DFT results

1. O as an interstitial at the interface of NiSi(010) on Si(001), 1.69×10¹⁴ per cm²: HSE06 (remark: another sort of site lies lower; an idealized interface; the same calculation in r2SCAN failed its lab check) dopant segregation energy (interface minus Si bulk) -0.39 eV, segregation energy E$_{seg}$ from the NiSi interior -3.12 eV, E(impurity in NiSi) − E(impurity in Si) 2.73 eV, ΔΦ$_{Bn}$ (doped − undoped) -0.03 eV
2. Zn$_3$Ga$_2$N$_4$ (#194): r2SCAN ΔE$_f$ -0.23 eV atom⁻¹
3. A15 Nb$_3$Au(111)/rhombohedral Bi$_2$Te$_3$(0001): r²SCAN+rVV10 (remark: this method failed a lab check: work of separation) work of separation 2.18 J/m²
4. AgMg2GeSe4 (I-42m): r²SCAN+rVV10 m(Ge) 0.12 Bohr magnetons, m(Se) 0.08 Bohr magnetons
5. YAlTa2O8 (I-4): HSE06+BSE E$_b$^exc of the direct-exciton ground state 0.694 eV, lowest bright exciton energy 4.309 eV, BSE refractive index at 589 nm 2.192
6. In$_3$AuO$_6$ (#2): r2SCAN static ε$_r$ 13.6
7. HfSnS$_4$ (#12): r²SCAN+D3(BJ) a 12.11 Å, length of lattice vector b 3.637 Å, lattice constant c 6.378 Å
8. Sc2MgSiC (P4/mmm): r2SCAN intensity reflection coefficient at 450 nm 49 %, intensity reflection coefficient at 550 nm 49 %, intensity reflection coefficient at 633 nm 45 %, intensity reflection coefficient at 650 nm 45 %
9. U$_2$V$_2$O$_{11}$ (#14): r2SCAN C44 28.2 GPa, C55 35.5 GPa, C66 18.9 GPa, C15 -13.9 GPa, C25 -2.9 GPa, C35 -44.1 GPa
10. ordered Mg$_{0.4}$Hg$_{0.2}$Zn$_{0.4}$Se (#119), electron carriers: HSE06 + spin-orbit coupling thermoelectric power (TEP) at 600 K with doping of 1e+18 per cubic centimetre -350 μV/K, thermoelectric power (TEP) at 600 K with doping of 1e+19 per cubic centimetre -167 μV/K, thermoelectric power (TEP) at 600 K with doping of 1e+20 per cubic centimetre -48 μV/K
11. γ-TeO$_2$ (#19), interstitial O (O$_{i}$), Δμ at the growth limit of lowest defect ΔH$_f$: r²SCAN with HSE06 band edges ΔE$_f$(q = +4) with the Fermi energy at the VBM -0.45 eV
12. BaCuO$_2$ (#12): r²SCAN+U Cu quadrupolar coupling constant C$_Q$ (absolute value) 106 MHz, Cu NQR frequency ν$_{NQR}$ (highest line) 53.5 MHz, electric field gradient (EFG) V$_{zz}$ at oxygen nuclei -7.46 ×10²¹ V/m², electric field gradient asymmetry η at the oxygen nucleus 0.65, O quadrupolar coupling constant C$_Q$ (absolute value) 4.62 MHz, O NQR frequency ν$_{NQR}$ (highest line) 1.30 MHz
13. Na$_3$YSc$_2$S$_6$ (#12): r2SCAN energy above hull (E$_{hull}$) 8 meV per atom, cohesive energy per atom 4.81 eV atom⁻¹, density ρ 2.90 g/cm^3
14. CdSn4Se5 (I4/m), -1.5% biaxial strain in the (001) plane: HSE06 theoretical band gap 0.24 eV
15. monoclinic ZnMoO$_4$: r2SCAN K/μ 3.94, longitudinal sound velocity 5.89 km/s, transverse sound velocity 2.56 km/s, Debye sound velocity v$_D$ 2.90 km/s, Θ$_D$ 389 K, glass limit of κ$_{lat}$ 1.2 W m⁻¹ K⁻¹
16. NaLi3Si6 (Pnma): r²SCAN + spin-orbit coupling (remark: The undoped crystal's own electrons and holes change the coefficient by 10 μV/K or more up to 10¹⁸ per cm³ at 300 K, up to 10¹⁹ at 600 K and up to 10²⁰ at 900 K, and the second set's often at heavier doping and lower temperature too. Those values hang on the gap, and on giving electrons and holes the same relaxation time. r2SCAN usually makes a gap too narrow. HSE06 gives these bands a gap of 0.47 eV) n$_i$ at 300 K 1.9e+17 per cm³, n$_i$ at 600 K 6.4e+18 per cm³, n$_i$ at 900 K 2.7e+19 per cm³
17. SrCa$_4$P$_8$ (#12): r2SCAN electron Fröhlich coupling constant 0.900, E$_b$ (electron polaron) 31 meV, polaron mass for electrons 0.64 m_e, Frohlich coupling strength for holes 0.964, polaron binding energy for holes 33 meV, hole polaron effective mass 0.81 m_e
18. BaSn$_4$(PO$_4$)$_6$ (#148): r2SCAN ω$_{LO}$,max 1264 cm⁻¹
19. yellow-phase RbSnI$_3$: r²SCAN+rVV10 first-neighbor distance r(Sn–I) 2.99 Å, first-neighbor distance r(Rb–I) 3.78 Å
20. CdBe$_2$Te$_3$ (#36): r²SCAN+rVV10 average volume per atom 25.8 Å³/atom
21. YSbSe$_3$ (#11), substitutional Mg impurity at the Y site (Mg$_{Y}$): HSE06 transition level ε(0/−1) measured from the VBM 0.04 eV, transition level ε(0/−1) measured down from the CBM 1.30 eV
22. CaZrPb$_2$O$_6$ (#99), at the lattice parameters of CaTiPb$_2$O$_6$: r2SCAN theoretical band gap 1.41 eV
23. BaRu2Ge2 (Fddd), (001) surface, ending in half a plane of Ru over BaGe2: r2SCAN surface energy 1.73 J/m²
24. SrCeCuS$_4$ (#11): r2SCAN first-neighbor distance r(Cu–S) 2.24 Å, first-neighbor distance r(Ce–S) 2.71 Å, first-neighbor distance r(Sr–S) 2.95 Å
25. AgInTe2 (I-42d), Te on In's site: r²SCAN+rVV10 with HSE06 band edges transition level ε(+1/0) measured from the VBM 0.35 eV, transition level ε(+1/0) measured down from the CBM 0.64 eV, transition level ε(0/−1) measured from the VBM 0.64 eV, transition level ε(0/−1) measured down from the CBM 0.35 eV
26. orthorhombic HfSi(110)/rhombohedral LiRhO$_2$(0001): r²SCAN+rVV10 shortest nearest-neighbour distance across the interface 2.17 Å, interfacial dipole energy 2.21 eV
27. Ti$_2$C (#164): r2SCAN average volume per atom 13.3 Å³/atom
28. C$_{16}$H$_{11}$Cl$_3$O$_5$ (#2): r²SCAN+rVV10 shifted to the HSE06 gap refractive index at 589 nm in a direction 42° from the b axis 1.63, refractive index at 589 nm in a direction 50° from the b axis 2.19, index of refraction at 589 nm for light polarized 30° from the c-axis 2.69
29. BiGeNbSe6 (P1): r²SCAN+rVV10 average volume per atom 26.6 Å³/atom
30. MgZn$_2$Se$_3$ (#9): r2SCAN ω$_{LO}$,max 316 cm⁻¹
31. BaIn$_2$Se$_4$ (#97), for T = 600 K: r²SCAN+rVV10 lattice thermal conductivity κ$_L$ in the a direction 0.62 W m⁻¹ K⁻¹, lattice thermal conductivity along the b axis 0.62 W m⁻¹ K⁻¹, LTC along the c-axis 1.6 W m⁻¹ K⁻¹
32. SrRh$_2$InGe (#129): r2SCAN ΔE$_f$ -0.72 eV atom⁻¹